DFT results

r2SCAN+rVV10 predicts that WNb2TaS8 [Imm2, orthorhombic] has a cell volume V of 455.4 Å³, a number of atoms in the cell of 24 and a volume per atom of 18.98 Å³. r2SCAN meta-GGA gives orthorhombic TaLaO4 a cell volume V of 328.6 Å³, a number of atoms in the cell of 24 and a volume per atom of 13.69 Å³. r2SCAN meta-GGA predicts that brannerite-type V2MgO6 [C2/m, monoclinic] has a cell volume V (Z = 2) of 201.8 Å³. r2SCAN+U gives Fe2NiMgO6 [P-3m1, trigonal] a cell volume V (Z = 1) of 102.1 Å³ and a volume per atom of 10.21 Å³. DFT (PBEsol) predicts that Al2Zn4Ba2SiGe [Amm2, orthorhombic] has a cell volume V of 419.3 Å³, a number of atoms in the cell of 20 and a volume per atom of 20.97 Å³. SevenNet-0 (machine-learned potential) gives Mg5CdSe6 [P3m1, trigonal] a cell volume V of 330.0 Å³, a number of formula units Z of 1 and a volume per atom of 27.50 Å³. DFT (PBE) gives Mn3GaN [Pm-3m] a cell volume V (5 atoms) of 53.69 Å³. DFT (PBE) gives GeHf5N8 [Pm, monoclinic] a cell volume V of 215.3 Å³, a number of formula units Z of 1 and a volume per atom of 15.38 Å³. PET-MAD-S 1.6 (machine-learned potential) gives AlGa7 [Fm-3m, cubic] a cell volume V of 555.0 Å³, a number of formula units Z of 4 and a volume per atom of 17.34 Å³. BEEF-vdW gives Nb5TaC3Te6 [Cm, monoclinic] a cell volume V of 628.1 Å³, a number of formula units Z of 2 and a volume per atom of 20.94 Å³. MACE-MPA-0 (machine-learned potential) predicts that K3RbS2 [P-4m2, tetragonal] has a cell volume V of 218.9 Å³, a number of formula units Z of 1 and a volume per atom of 36.49 Å³. r2SCAN meta-GGA gives Ta2Se3 [P2_1/m, monoclinic] a cell volume V of 203.3 Å³, a number of atoms in the cell of 10 and a volume per atom of 20.33 Å³.